According to r2SCAN meta-GGA, Ba2PdAs2O8 [C2/m] has an ω_max of 913 cm-1, an ωLO,max at Γ of 909 cm-1, a first moment of the normalized phonon density of states of 351 cm-1, a Debye temperature from the first moment of the phonon density of states of 673 K, a max. phononic bandgap width of 163 cm-1 and a zero-point energy of 65.3 meV atom⁻¹. According to r2SCAN+rVV10, NbMn2Se6 [C2/m] has an ω_max of 280 cm-1, a first moment of the normalized phonon density of states of 150 cm-1, a Debye temperature from the first moment of the phonon density of states of 289 K, a max. phononic bandgap width of 0 cm-1, a zero-point energy of 28.0 meV atom⁻¹ and a constant-volume specific heat (Cv, 298 K) of 0.315 kJ/(kg K). According to r2SCAN meta-GGA, Cu3POSe3 [Cm] has an ω_max of 1019 cm-1, an ωLO,max at Γ of 1019 cm-1, a first moment of the normalized phonon density of states of 205 cm-1, a Debye temperature from the first moment of the phonon density of states of 393 K, a max. phononic bandgap width of 565 cm-1 and a zero-point energy of 38.1 meV atom⁻¹.